* Ag5Sb (P-62m, #189): r2SCAN meta-GGA energy above hull 44 meV/atom, cohesive energy 2.77 eV/atom, states at Fermi level 0.32 per eV per atom, unenhanced Sommerfeld coefficient 4.62 mJ/(mol K²), density 9.82 g/cm³, formation energy with spin-orbit coupling 0.046 eV/atom